Calculations on ZnPt5As [P4/mmm] with r2SCAN, intrinsic part, bands filled at 300 K yield a r2SCAN SHC of 332 ħ/e S/cm and a r2SCAN spin Hall conductivity with spin polarization parallel to the spin current of 36 ħ/e S/cm.
With r2SCAN, intrinsic part, bands filled at 300 K, we obtain for Bi2Pd3Au4Te6 [P-3m1] a r2SCAN SHC of 710 ħ/e S/cm and a r2SCAN spin Hall conductivity with spin polarization parallel to the spin current of 337 ħ/e S/cm.